Calculated properties

1. Hf2PdSb3 [P-4m2]: r2SCAN+SOC conventional cell volume 132.6 Å³, number of atoms in the cell 6
2. Hf3Ti3N4 [R32]: GGA-PBEsol conventional cell volume (hexagonal axes) 367.6 Å³, number of formula units Z 3
3. ScInTeS5 [P1, #1]: GGA-PBEsol conventional cell volume 219.6 Å³, number of formula units Z 1
4. LiN [R-3m]: r2SCAN meta-GGA conventional cell volume (hexagonal axes, Z = 12) 265.0 Å³
5. MgPbSe2 [R3m, #160]: r2SCAN+rVV10 conventional cell volume (hexagonal axes, 12 atoms) 295.0 Å³
6. InGaSbCl [P3m1, #156]: rev-vdW-DF2 conventional cell volume 239.6 Å³, number of formula units Z 2
7. Tl3InZr2O10 [P21/m, #11]: r2SCAN meta-GGA conventional cell volume (Z = 2) 438.7 Å³
8. rock-salt NaBr [Fm-3m]: GGA-PBEsol conventional cell volume (8 atoms) 209.0 Å³, volume per atom 26.12 Å³
9. MgAg2SnS4 [P-42m, #111]: r2SCAN+D3(BJ) conventional cell volume 187.1 Å³, number of atoms in the cell 8
10. NbSCl [P63mc, #186]: HSE06+D3 conventional cell volume (Z = 2) 109.1 Å³
11. TiMoSeTe3 [P3m1]: DFT-LDA conventional cell volume 138.1 Å³, number of atoms in the cell 6
12. Mg6Ag2Ga [P-3m1, #164]: r2SCAN meta-GGA conventional cell volume 173.9 Å³, number of formula units Z 1, volume per atom 19.32 Å³
13. PbGe3Te4 [Pm, #6]: MACE-MPA-0 (machine-learned potential) conventional cell volume 247.9 Å³, number of formula units Z 1
14. Zr3PdAu5Al3 [Imm2, #44]: HSE06 hybrid DFT conventional cell volume (24 atoms) 426.7 Å³
15. Sc2AuIn [P4/mmm, #123]: mBEEF conventional cell volume 84.37 Å³, number of atoms in the cell 4
16. LaPrMg4 [P4/nmm]: r2SCAN meta-GGA conventional cell volume 331.4 Å³, number of formula units Z 2, volume per atom 27.62 Å³
17. Al2W2O7 [C2/m, #12]: HSE03 conventional cell volume (Z = 2) 240.2 Å³
18. BiSeBr [P-3m1, #164]: rev-vdW-DF2 conventional cell volume (6 atoms) 189.5 Å³
19. D022 HfAl3 [I4/mmm, #139]: GGA-PBE conventional cell volume 138.7 Å³, number of formula units Z 2
20. SrMgF4 [Cmc21, #36]: GGA-PBEsol conventional cell volume (24 atoms) 319.0 Å³, volume per atom 13.29 Å³
21. SrPbSSe [P4/mmm, #123]: vdW-DF conventional cell volume (Z = 1) 123.4 Å³
22. RuPt2Ni [P4/mmm]: PET-OMAD-S (machine-learned potential) conventional cell volume 54.03 Å³, number of atoms in the cell 4
23. B1 LiCl: PBE+SOC conventional cell volume 138.6 Å³, number of formula units Z 4, volume per atom 17.33 Å³
24. CaLuIr3Al [P-6m2, #187]: r2SCAN meta-GGA conventional cell volume (12 atoms) 208.8 Å³